compound, symmetry, method, result
Ni8As2P, Immm, r2SCAN, reflectance at 450 nm 46 %; reflectance at 550 nm 54 %; reflectance at 633 nm 58 %; reflectance at 650 nm 59 %
Sr2Mn2O5, Pbam, r2SCAN+rVV10, bulk modulus K 127 GPa
LaIrSn3, Pmn21, r2SCAN, ρ × λ (worst axis) 55.9 ×10⁻¹⁶ Ω m²
YMgO, Cmce, r2SCAN, total magnetic moment per atom 0.00 μ_B/atom